DFT results

α-LaB3O6, native oxygen interstitial by r2SCAN with HSE06 band edges (remark: further charges may be stable) => acceptor level (0/-1) above E_v 2.05 eV, acceptor level (0/-1) below E_c 5.35 eV, double acceptor level (-1/-2) above E_v 2.29 eV, double acceptor level (-1/-2) below E_c 5.10 eV